With r2SCAN+rVV10 shifted to the HSE06 gap, we obtain for SbSeS₅ in #1 a calculated onset above band gap of 0.04 eV, an onset of direct absorption at 10 per μm of 2.81 eV, a direct absorption at 589 nm of 0.00 per μm and an efficiency of an ideal solar cell 0.5 μm thick by direct absorption of 13.5 %.
Calculations on RbAgCdTe₂ in #119 with r2SCAN+rVV10 shifted to the HSE06 gap yield a calculated onset above band gap of 0.16 eV, an onset of direct absorption at 10 per μm of 3.18 eV, a direct absorption at 589 nm of 3.0 per μm and an efficiency of an ideal solar cell 0.5 μm thick by direct absorption of 22.8 %.
Calculations on Na₂NiNpO₆ in #139 with r2SCAN+U shifted to the HSE06 gap yield a calculated onset above band gap of 0.05 eV, an onset of direct absorption at 10 per μm of 2.04 eV, a direct absorption at 589 nm of 17 per μm and an efficiency of an ideal solar cell 0.5 μm thick by direct absorption of 23.4 %.
Calculations on NaLi2SbCl8 in P-1 with r2SCAN+rVV10 shifted to the HSE06 gap yield a calculated onset above band gap of 0.08 eV, an onset of direct absorption at 10 per μm of 2.61 eV, a direct absorption at 589 nm of 0.00 per μm and an efficiency of an ideal solar cell 0.5 μm thick by direct absorption of 11.9 %.